First-principles data

half-Heusler YNiBi in F4̄3m, temperature: 300, bands: hse06, carriers: holes, doping: 19 by AMSET without the carriers' screening of phonons (r²SCAN's bands fitted to HSE06's, with spin-orbit coupling) -> Seebeck coefficient calculated with AMSET at 300 K and a hole concentration of 10¹⁹ cm⁻³ 218 μV/K, AMSET power factor S²σ at optimal hole doping at 300 K 34.3 μW/(cm K²), p-type PF_max (AMSET, best axis, 300 K) 34.3 μW/(cm K²), thermoelectric power factor (PF) anisotropy ratio, best/worst axis, with hole doping optimized for the best axis (AMSET, T = 300 K) 1.0, p-type zT_max at 300 K for an assumed κ_lat 0.63